## Ba2CrNbO6 in Fm-3m, No. 225
WC results
remark: not the ground state
cell volume: 512.6 Å³
number of atoms in the cell: 40
volume per atom: 12.81 Å³